Computed values

1. Ga6La4O15 [Ima2], (100) facet, terminated by a half-occupied layer of O, with La2Ga2O5 beneath, from the bulk band edges: HSE06 surface ionization energy 7.3 eV
2. CaCTeO5 [Pbca], (011) facet, Ca-terminated, with CaTeO beneath, from the bulk band edges: r²SCAN surface ionization energy 5.7 eV
3. MgSr2N2 [Ibam], (101) facet, Sr-terminated, with N beneath, from the bulk band edges: r²SCAN surface ionization energy 2.3 eV